* Cs3Pb2Cl7 [I4/mmm]: r²SCAN+rVV10 hole mass (in the ab plane) 0.25 m_e
* monoclinic RbRhF4 [C2/c, #15]: r²SCAN hole mass (along b) 5.0 m_e, hole mass (along c) 5.0 m_e, hole mass (normal to the bc plane) 26 m_e
* rhombohedral Ba2BiCl [R-3m, #166]: r²SCAN+rVV10 hole mass (in the ab plane) 1.4 m_e, hole mass (along c) 2.7 m_e
* tetragonal VBO4 [I-4, #82]: r²SCAN hole mass (in the ab plane) 3.0 m_e, hole mass (along c) 5.1 m_e
* 3R-CuRhO2: r²SCAN hole mass (in the ab plane) 1.8 m_e, hole mass (along c) 6.9 m_e
* orthorhombic Cs2AgP [Cmcm, #63]: r²SCAN+rVV10 hole mass (along a) 0.88 m_e, hole mass (along c) 1.7 m_e, hole mass (along b) 3.3 m_e
* tetragonal Si2BAs [I-42d, #122]: r²SCAN hole mass (in the ab plane) 0.31 m_e, hole mass (along c) 0.37 m_e
* monoclinic FrPN2 [C2/c, #15]: r²SCAN hole mass (along c) 0.81 m_e, hole mass (normal to the bc plane) 7.8 m_e
* Tl2SrMgF6 [C2/m]: r²SCAN hole mass (along b) 1.2 m_e, hole mass (at 15° from c) 2.0 m_e, hole mass (at 15° from the normal to the bc plane) 3.4 m_e
* triclinic AlPNCl5 [P-1, #2]: r²SCAN+rVV10 hole mass (at 12° from [1−10]) 2.2 m_e, hole mass (at 18° from [01−1]) 5.2 m_e, hole mass (at 13° from [101]) 16 m_e
* titanite-type CaAlTaO5: r²SCAN hole mass (at 5° from the normal to the bc plane) 2.2 m_e, hole mass (at 5° from c) 2.6 m_e, hole mass (along b) 7.2 m_e
* triclinic C18H26Mo4N6O14 [P-1, #2]: r²SCAN+rVV10 hole mass (at 6° from b) 12 m_e, hole mass (at 6° from a) 47 m_e
* rhombohedral BaSrNCl [R-3m, #166]: r²SCAN+rVV10 hole mass (in the ab plane) 5.4 m_e, hole mass (along c) 36 m_e
* rhombohedral NaNpPo2 [R-3m, #166]: r²SCAN+rVV10 hole mass (in the ab plane) 0.26 m_e, hole mass (along c) 2.7 m_e
* triclinic NaPbP3O9 [P-1, #2]: r²SCAN hole mass (at 21° from the normal to the ac plane) 2.2 m_e, hole mass (at 10° from the normal to the bc plane) 5.7 m_e, hole mass (at 18° from c) 11 m_e
* orthorhombic NaHgAs [Fddd, #70]: r²SCAN+rVV10 hole mass (along c) 0.49 m_e, hole mass (along a) 0.84 m_e, hole mass (along b) 0.92 m_e
* tetragonal Mg30ZnMnO32 [P4/mmm, #123]: r²SCAN+U hole mass (in the ab plane) 30 m_e, hole mass (along c) 39 m_e
* monoclinic TlAg2CdCl8 [P2/m, #10]: r²SCAN+rVV10 hole mass (along b) 3.2 m_e, hole mass (at 4° from [101]) 7.4 m_e, hole mass (at 8° from [10−1]) 43 m_e
* Tl2Pd3(P2O7)2 [Imma]: r²SCAN hole mass (along b) 5.3 m_e, hole mass (along a) 6.9 m_e, hole mass (along c) 13 m_e
* monoclinic V3O5F [Pc, #7]: r²SCAN+U hole mass (at 16° from the normal to the bc plane) 11 m_e, hole mass (along b) 16 m_e, hole mass (at 16° from c) 17 m_e
* Ca2PbAlF9 [P-1]: r²SCAN+rVV10 hole mass (at 2° from [110]) 2.0 m_e, hole mass (at 2° from [1−10]) 19 m_e
* orthorhombic Hg3S2 [Fdd2, #43]: r²SCAN+rVV10 hole mass (along c) 0.48 m_e, hole mass (along b) 0.62 m_e, hole mass (along a) 1.7 m_e
* monoclinic Sr2TbPaO6 [P2_1/c, #14]: r²SCAN hole mass (along b) 1.4 m_e, hole mass (at 4° from a) 1.7 m_e, hole mass (at 4° from the normal to the ab plane) 3.3 m_e
* trigonal CsTlTeF6 [P3, #143]: r²SCAN hole mass (in the ab plane) 1.8 m_e, hole mass (along c) 3.3 m_e
* monoclinic LiTl2VCl6 [C2/m, #12]: r²SCAN+U+rVV10 hole mass (along b) 1.9 m_e, hole mass (at 17° from c) 32 m_e
* trigonal RbCaInCl6 [P-31c, #163]: r²SCAN+rVV10 hole mass (in the ab plane) 25 m_e, hole mass (along c) 18 m_e
* NaInCl3 [R3]: r²SCAN+rVV10 hole mass (in the ab plane) 5.8 m_e, hole mass (along c) 2.4 m_e
* C7H7NS4W [P-1]: r²SCAN+rVV10 hole mass (at 16° from [10−1]) 3.9 m_e, hole mass (at 21° from a) 11 m_e, hole mass (at 16° from the normal to the ac plane) 22 m_e
* trigonal CsNiSbCl6 [P312, #149]: r²SCAN+U+rVV10 hole mass (in the ab plane) 20 m_e, hole mass (along c) 19 m_e
* orthorhombic dilithium metasilicate [Cmc2_1, #36]: r²SCAN hole mass (along c) 2.2 m_e, hole mass (along a) 2.7 m_e, hole mass (along b) 3.7 m_e
* olivine Mn2GeS4: r²SCAN hole mass (along b) 0.46 m_e, hole mass (along c) 1.6 m_e
* Cs2Sc2ZrTe6 [C2/m]: r²SCAN+rVV10 hole mass (along a) 0.24 m_e, hole mass (along b) 0.26 m_e, hole mass (normal to the ab plane) 13 m_e